Simulation summary

Crystal & Space group & Functional & Result \\
\hline
K$_2$PaCl$_4$F$_2$ & C2/m, monoclinic & r2SCAN+rVV10 & energy above hull 31 meV/atom; cohesive energy 4.55 eV/atom; density 3.62 g/cm³; formation energy with spin-orbit coupling -2.804 eV/atom \\
Au2SbTe2 & P-3m1 & r2SCAN+rVV10 & plasma frequency 5.22 eV; rms Fermi velocity 6.97 ×10⁵ m/s; resistivity times mean free path 13.2 ×10⁻¹⁶ Ω m²; lowest plasma frequency 5.20 eV; highest plasma frequency 5.27 eV; resistivity times mean free path along best axis 13.2 ×10⁻¹⁶ Ω m² \\